{"compound": "PaBeGe", "space_group": "I41md", "method": "r²SCAN", "magnetic moment [μB/formula unit]": 0.64}
{"compound": "KMnSb", "space_group": "P4/nmm", "method": "GGA-PBE", "magnetic moment [μB/formula unit]": 0.00}
{"compound": "C₂₀H₂₀MnN₂O₈", "space_group": "P1̄", "method": "r2SCAN+rVV10", "magnetic moment [μB/formula unit]": 5.00}
{"compound": "LiSnVO4", "space_group": "Imma", "method": "r2SCAN+U+rVV10", "magnetic moment [μB/formula unit]": 0.00}
{"compound": "La24MnPdCu22Bi32", "space_group": "I-4", "method": "r2SCAN+rVV10", "remark": "the magnetic order is undecided", "magnetic moment [μB/formula unit]": 5.00}
{"compound": "CuAu-ordered GaAlAs₂", "space_group": "P4̄m2", "method": "r²SCAN", "magnetic moment [μB/formula unit]": 0.00}
{"compound": "Li₃AlB₆C₆", "space_group": "P3̄1m", "method": "r2SCAN+rVV10", "magnetic moment [μB/formula unit]": 0.00}
{"compound": "Pr₂SeH₄", "space_group": "R3̄m", "method": "GGA-PBEsol", "remark": "another spin order may be lower", "magnetic moment [μB/formula unit]": 4.00}
{"compound": "Ba₂PdSbO₆", "space_group": "Fm3̄m", "method": "r²SCAN", "magnetic moment [μB/formula unit]": 0.00}
{"compound": "Pd13Ni2", "space_group": "P-1", "method": "HSE", "magnetic moment [μB/formula unit]": 7.21}
{"compound": "Ni₃Ir₂Ga₃", "space_group": "Cmmm", "method": "r²SCAN", "magnetic moment [μB/formula unit]": 0.74}
{"compound": "Sr3Cu2Tc3O10", "space_group": "P-1", "method": "r2SCAN+U", "magnetic moment [μB/formula unit]": 0.00}
{"compound": "TiMo₂In₂C₂", "space_group": "P6₃/mmc", "method": "GGA-PBEsol", "magnetic moment [μB/formula unit]": 0.00}
{"compound": "Sr₁₆AcBi₈Sc₇O₄₈", "space_group": "P1̄", "method": "r²SCAN", "magnetic moment [μB/formula unit]": 0.00}
{"compound": "Ti₂Fe₃S₄", "space_group": "Cm", "method": "GGA-PBEsol", "remark": "another spin order may be lower", "magnetic moment [μB/formula unit]": 5.68}
{"compound": "Cr3HfCN3", "space_group": "P4/mmm", "method": "v2-sregTM", "remark": "another spin order may be lower", "magnetic moment [μB/formula unit]": 8.11}
{"compound": "FePd₂Au", "space_group": "P4/mmm", "method": "r²SCAN", "magnetic moment [μB/formula unit]": 0.00}
{"compound": "Ba₂PF", "space_group": "Cmcm", "method": "r²SCAN", "magnetic moment [μB/formula unit]": 0.00}
{"compound": "Al₂N", "space_group": "P6₃/mmc", "method": "r²SCAN", "magnetic moment [μB/formula unit]": 0.00}
{"compound": "SrNd₆₃", "space_group": "Fm3̄m", "method": "r²SCAN", "remark": "4f moments left out", "magnetic moment [μB/formula unit]": 0.00}
{"compound": "Tm2Ir3Cu", "space_group": "P63/mmc", "method": "r²SCAN", "remark": "4f moments left out", "magnetic moment [μB/formula unit]": 0.00}
{"compound": "K₂RuBr₆", "space_group": "C2/m", "method": "r2SCAN+rVV10", "magnetic moment [μB/formula unit]": 0.00}
{"compound": "MnRhAs", "space_group": "P6̄2m", "method": "r²SCAN", "remark": "other calculations of this phase find no net moment", "magnetic moment [μB/formula unit]": 3.85}
{"compound": "Cd4FeOTeSe3", "space_group": "P1", "method": "r²SCAN", "remark": "another spin order may be lower", "magnetic moment [μB/formula unit]": 4.01}